crystal & space group & case & functional & remark & net magnetic moment [μB per atom] \\
\hline
Zr4CrFe3 intermetallic & P4/mmm & - & DFT-r2SCAN & doubtful: the cell isn't fully relaxed & 0.53 \\
O & P41212 & at 6 GPa & PBEsol+D3 & - & 0.97 \\
PbPaBr6 & R-3 & - & r²SCAN+rVV10 & - & 0.12 \\
Cu2Ge2Te3 & P63/mmc & - & r²SCAN+rVV10 & - & 0.00 \\
yttrium ruthenium germanide Y2Ru3Ge & R-3m & - & DFT-r2SCAN & the magnetic order is undecided & 0.34 \\
magnesium scandium tin oxide Mg2Sc2Sn2O9 & P-3c1 & - & DFT-r2SCAN & - & 0.00 \\
Fe4Ni2Pt & Cmmm & - & DFT-r2SCAN & - & 1.92 \\
vanadium molybdenum oxide V3MoO6 & R-3 & - & r²SCAN+U & - & 0.60 \\
sodium uranium fluoride NaUF6 & Fm-3m & - & r²SCAN+U & - & 0.12 \\
Sc5Al intermetallic & Cmmm & - & DFT-r2SCAN & - & 0.00 \\
sodium indium vanadium chloride Na2InVCl6 & P1 & - & r²SCAN+U+rVV10 & - & 0.20 \\
BaSrAmHfO6 & P-1 & - & DFT-r2SCAN & - & 0.50 \\
Cr2Fe intermetallic & Fmmm & - & DFT-r2SCAN & - & 0.00 \\
Y2RuFe3 & P63/mmc & (10-10) surface, 4.4 Å film & DFT-HSE06 & - & 1.39 \\
LaOSe & I41/acd & - & DFT-r2SCAN & - & 0.00 \\
Hg2CdTeSe2 & Cmc21 & - & r²SCAN+rVV10 & - & 0.00 \\
ScCr4Al8 intermetallic & I4/mmm & - & DFT-r2SCAN & - & 0.00 \\
titanium indium antimonide Ti8InSb2 & C2/m & - & DFT-r2SCAN & - & 0.00 \\
SrC2N4H2 & C2/c & - & r²SCANh & - & 0.00 \\
LaAsO4 & I41/amd & - & r²SCAN+rVV10 & - & 0.00 \\
La4MgZn5 intermetallic & P4/mmm & - & DFT-r2SCAN & - & 0.01 \\
Cd2ZnTe2Se & Cmc21 & - & DFT-r2SCAN & - & 0.00 \\
copper vanadium oxide Cu2V6O15 & P-1 & - & DFT-r2SCAN & - & 0.03 \\
mercury beryllium telluride Hg3BeTe4 & I-42m & - & DFT-r2SCAN & - & 0.00 \\
CrC3O6 & Pnnn & - & r²SCAN+U+rVV10 & - & 0.00 \\
PtCo2PdNi4 intermetallic & Pmmm & uniaxial strain ε = +1% along [100] & DFT-PBEsol & - & 0.89 \\
CuRh2Zn intermetallic & I-4m2 & - & HISS & - & 0.35 \\
ScHf2VMo2C6 & R-3m & - & DFT-r2SCAN & the magnetic order is undecided & 0.06 \\
RuNi3Pt2 intermetallic & P3m1 & - & GAM & - & 0.37 \\
Zr3Ti2Ir3 intermetallic & P63/mcm & - & DFT-r2SCAN & - & 0.00 \\
Zr2OsCo intermetallic & R-3m & (110) biaxial strain, ε = +1.5% & DFT-HSE06 & not the ground state & 0.00 \\
copper titanium oxide Cu2Ti5O11 & P1 & - & r²SCAN+U & - & 0.00 \\